Calculated properties

r²SCAN+rVV10 gives Ba5 O15 W4 [P-3m1] a formation enthalpy of -2.86 eV atom⁻¹.
r²SCAN predicts that K4 O5 Se2 V2 [C2/m] has a valence-band separation Ev1 − Ev2 of 0.25 eV.
HSE06 predicts that Ca2 Ni1 O8 Ta2 [C2/c] has a largest absolute integrated magnetization in any Ni atomic sphere of 1.74 μ_B.
HSE06 gives Cs2NaNiBr6 [P-3m1] a computed band gap in one spin channel of 3.20 eV.
r²SCAN predicts that ordered Mg₀.₂Zn₀.₈Rh [P4/mmm] has a Mg-site Vzz of 0.14 ×10²¹ V/m², an asymmetry parameter of the electric field gradient at Mg of 0.00, a Mg quadrupolar coupling constant CQ (absolute value) of 0.687 MHz and a Mg NQR frequency ν_NQR (highest line) of 0.206 MHz.
r²SCAN predicts that Al3 Cu1 Y2 [Cm] (remark: metallic, and in good metals electrons carry most of the heat) has an electronic thermal conductivity from the Wiedemann–Franz law at room temperature of 16 W m⁻¹ K⁻¹, a ratio of bulk to shear moduli (K/G) of 1.44, a vl of 5.97 km s⁻¹, a transverse speed of sound of 3.58 km s⁻¹, an average sound speed v_avg of 3.97 km s⁻¹, a Debye temperature of 433 K and a minimum phonon thermal conductivity of 0.98 W m⁻¹ K⁻¹.
r²SCAN+rVV10 shifted to the HSE06 gap gives C₄H₉CuNO₃ [P2₁/c] a refractive index nb at 589 nm of 1.65, a 589 nm refractive index along an indicatrix axis inclined at 37° to a of 1.65 and a n (λ = 589 nm, E at 27° to c) of 1.70.
r²SCAN predicts that the (101) surface of MgNbPd6 [P4/mmm] (ending in MgPd over 2 Pd) has a work function φ of 3.99 eV.
r²SCAN gives Co2 Ir1 V2 [P4/mbm] a d ln μ/d ln V of the magnetic moment μ of 7.54 and a B of 240 GPa.
PBEsol+SOC gives 1T-NiTe2 [P-3m1] a phonon energy ħω below which 50% of the resistivity ρ(77 K) arises of 11 meV.
PET-OMat-S (machine-learned potential) gives Rh2 Ru4 Ta1 Ti1 [P4/mmm] a min. optical phonon freq. at Γ (imag. as negative) of 98.28 cm-1.
r²SCAN gives Ge1 Mo1 Pt2 Si2 [Pmc2₁] a number of 4p electrons per germanium atom in filled states of 2.7, an occupied Ge 4p band centre relative to EF of -4.54 eV, a number of 3p electrons per silicon atom in filled states of 2.6 and an occupied Si 3p band centre relative to EF of -4.59 eV.
r²SCAN+rVV10 gives cubic LaPt₂(111) on a GaSe(0001) (P6₃/mmc) substrate (remark: this method failed a lab check: work of separation) an ideal work of separation (W_sep) of 1.13 J/m².
PBEsol gives Pb3STe2 [Immm] (-1.5% biaxial strain in the (010) plane) a cell volume per atom of 29.9 Å³/atom.
r²SCAN+SOC gives electron carriers in Cu2 In2 S5 Zn1 [Cm] (remark: The undoped crystal's own electrons and holes change the coefficient by 10 μV/K or more up to 10¹⁸ per cm³ at 600 K and up to 10¹⁹ at 900 K, and the second set's often at heavier doping and lower temperature too. Those values hang on the gap, and on giving electrons and holes the same relaxation time. r2SCAN usually makes a gap too narrow. HSE06 gives these bands a gap of 1.17 eV) a Seebeck coefficient (1e+18 cm⁻³ doping, 900 K) of -150 μV K⁻¹, a Seebeck coefficient (1e+19 cm⁻³ doping, 900 K) of -168 μV K⁻¹ and a Seebeck coefficient (1e+20 cm⁻³ doping, 900 K) of -79 μV K⁻¹.
PBEsol predicts that Mg2ZnC3N6 [C2/m] has a min. optical phonon freq. at Γ (imag. as negative) of 134.8 cm-1, a mean high-frequency relative permittivity of 3.899 and a directionally averaged long-wavelength refractive index of 1.975.